First-principles data

Compound  Symmetry  Functional  Result
LiPt₃Hg₂H  #123  DFT-r2SCAN  volume of the conventional unit cell 100.2 Å³; number of formula units Z 1
Ag3Sn5Bi2  P4/mmm  r2SCAN+rVV10  volume of the conventional unit cell (Z = 1) 254.6 Å³